Computed values

r2SCAN run on La3IrPd in C2/m finished: electrons per atom (filled shells, La 5d) = 2.0, band centre from the Fermi level (filled shells, La 5d) = -2.12 eV, electrons per atom (filled shells, La 4f) = 0.2, band centre from the Fermi level (filled shells, La 4f) = -2.34 eV, electrons per atom (filled shells, Ir 5d) = 8.0, band centre from the Fermi level (filled shells, Ir 5d) = -2.81 eV
r2SCAN run on LaCoN3 in P-1 finished: electrons per atom (filled shells, N 2p) = 3.4, band centre from the valence band top (filled shells, N 2p) = -5.45 eV
r2SCAN run on GaTiV3Se8 in R3m finished: electrons per atom (filled shells, Ga 4s) = 1.1, band centre from the valence band top (filled shells, Ga 4s) = -7.61 eV, electrons per atom (filled shells, Ga 4p) = 1.7, electrons per atom (filled shells, Ti 3d) = 2.7, band centre from the valence band top (filled shells, Ti 3d) = -2.37 eV, electrons per atom (filled shells, V 3d) = 3.7
r2SCAN run on HfPtGa6 in R-3m finished: electrons per atom (filled shells, Ga 4p) = 2.0, band centre from the Fermi level (filled shells, Ga 4p) = -4.03 eV
r2SCAN run on Ba3La3Cu6O14 in Fmm2 finished: electrons per atom (filled shells, Cu 3d) = 9.2, band centre from the Fermi level (filled shells, Cu 3d) = -2.96 eV, electrons per atom (filled shells, O 2p) = 5.1, band centre from the Fermi level (filled shells, O 2p) = -3.03 eV
r2SCAN run on Sc3TiSb4 in Cmmm finished: electrons per atom (filled shells, Sc 3d) = 1.8, band centre from the Fermi level (filled shells, Sc 3d) = -2.40 eV, electrons per atom (filled shells, Ti 3d) = 2.8, band centre from the Fermi level (filled shells, Ti 3d) = -1.99 eV, electrons per atom (filled shells, Sb 5s) = 1.6, band centre from the Fermi level (filled shells, Sb 5s) = -9.64 eV
r2SCAN run on HfPd5 in C2/m finished: electrons per atom (filled shells, Hf 5d) = 2.6, band centre from the Fermi level (filled shells, Hf 5d) = -3.25 eV, electrons per atom (filled shells, Pd 4d) = 9.3, band centre from the Fermi level (filled shells, Pd 4d) = -2.90 eV
r2SCAN+rVV10 run on Ca2PbUS6 in R3 finished: electrons per atom (filled shells, Pb 6s) = 1.9, band centre from the valence band top (filled shells, Pb 6s) = -6.81 eV, electrons per atom (filled shells, Pb 6p) = 1.5, electrons per atom (filled shells, U 6d) = 2.9, electrons per atom (filled shells, U 5f) = 2.8, band centre from the valence band top (filled shells, U 5f) = -1.58 eV
r2SCAN run on Pd3PtIn4 in R-3m finished: electrons per atom (filled shells, In 5p) = 2.1, band centre from the Fermi level (filled shells, In 5p) = -4.12 eV
r2SCAN+rVV10 run on CsKReS4 in P21/m finished: electrons per atom (filled shells, S 3p) = 4.6, band centre from the Fermi level (filled shells, S 3p) = -3.52 eV
r2SCAN+U run on BaMnFeF7 in C2/c finished: electrons per atom (filled shells, F 2p) = 5.7, band centre from the valence band top (filled shells, F 2p) = -4.36 eV
r2SCAN run on Sr6RhGa in Amm2 finished: electrons per atom (filled shells, Rh 4d) = 8.8, band centre from the Fermi level (filled shells, Rh 4d) = -2.17 eV, electrons per atom (filled shells, Ga 4s) = 1.6, band centre from the Fermi level (filled shells, Ga 4s) = -6.15 eV, electrons per atom (filled shells, Ga 4p) = 2.8, band centre from the Fermi level (filled shells, Ga 4p) = -2.02 eV
r2SCAN+rVV10 run on 1T-HfSe2 in P-3m1 finished: electrons per atom (filled shells, Hf 5d) = 2.7, electrons per atom (filled shells, Se 4p) = 4.5, band centre from the valence band top (filled shells, Se 4p) = -2.63 eV
r2SCAN run on Ti5CO2N2 in R-3m finished: electrons per atom (filled shells, N 2p) = 4.2, band centre from the Fermi level (filled shells, N 2p) = -5.76 eV
r2SCAN run on CaSbO2Cl in Cmcm finished: electrons per atom (filled shells, Sb 5s) = 1.5, band centre from the valence band top (filled shells, Sb 5s) = -6.31 eV, electrons per atom (filled shells, Sb 5p) = 1.6, band centre from the valence band top (filled shells, Sb 5p) = -3.71 eV, electrons per atom (filled shells, O 2p) = 5.1, band centre from the valence band top (filled shells, O 2p) = -3.24 eV
r2SCAN run on Pd8AuTe2 in C2/m finished: electrons per atom (filled shells, Te 5p) = 3.9, band centre from the Fermi level (filled shells, Te 5p) = -4.99 eV